Calculated properties

Calculations on Ru5Ge in P2/m, monoclinic with HSEsol yield a conventional cell volume (Z = 1) of 79.75 Å³ and a volume per atom of 13.29 Å³.
Calculations on TiTaNb3Os3 in Pmma, orthorhombic with r2SCAN meta-GGA yield a unit cell volume of 256.6 Å³ and a number of atoms in the cell of 16.